Calculated properties

monoclinic Hg3PaTe2Cl6 [P21/c] | r2SCAN+rVV10 | depth of the other spin channel's band edge below the valence band maximum 2.36 eV | opposite-spin conduction band edge above the CBM 0.00 eV
rhombohedral Mg2MnHfO6 [R3] | r2SCAN+U | depth of the other spin channel's band edge below the valence band maximum 0.17 eV | opposite-spin conduction band edge above the CBM 1.10 eV
Li3V2O4F2 [P21/m] | r2SCAN+U | depth of the other spin channel's band edge below the valence band maximum 2.48 eV | opposite-spin conduction band edge above the CBM 0.70 eV
orthorhombic Sr2ZnRhO5 [Cmc21] | r2SCAN meta-GGA | depth of the other spin channel's band edge below the valence band maximum 0.11 eV | opposite-spin conduction band edge above the CBM 1.15 eV
tetragonal ZrVO4 [I41/a] | r2SCAN+U | depth of the other spin channel's band edge below the valence band maximum 2.12 eV | opposite-spin conduction band edge above the CBM 0.82 eV
Cs2YPuS4 [P2/m] | r2SCAN+rVV10 | depth of the other spin channel's band edge below the valence band maximum 1.65 eV | opposite-spin conduction band edge above the CBM 0.41 eV
LiAgUCl6 [P-31c] | r2SCAN+U | depth of the other spin channel's band edge below the valence band maximum 0.50 eV | opposite-spin conduction band edge above the CBM 0.94 eV
cubic Cs2LiGdI6 [Fm-3m] | r2SCAN+rVV10 | depth of the other spin channel's band edge below the valence band maximum 0.01 eV | opposite-spin conduction band edge above the CBM 0.68 eV